Computed values

Within r2SCAN+rVV10 with HSE06 band edges, Sb on Sn's site in AgCuCdSnSe4 [I-4] is found to have an emission width at 300 K (hole capture at charge 0) of 0.20 eV.
An oxygen monovacancy (V_O) in rhombohedral Ba₂SrWO₆ [#148] was studied in r2SCAN with HSE06 band edges (remark: further charges may be stable), where its emission width at 300 K (hole capture at charge +1) equals 0.65 eV.
Oxygen substituting for arsenic (O_As) in orthorhombic Ba₂MgAs₂ [#36] (Wyckoff site 4a, x = 0, y = 0.17, z = 0.71) was studied in r2SCAN+rVV10 with HSE06 band edges, where its emission width at 300 K (hole capture at charge 0) equals 0.31 eV.
Lanthanum substituting for calcium (La_Ca) in monoclinic CaTe₂O₅ [#14] was studied in r2SCAN with HSE06 band edges, where its emission width at 300 K (hole capture at charge 0) equals 0.79 eV.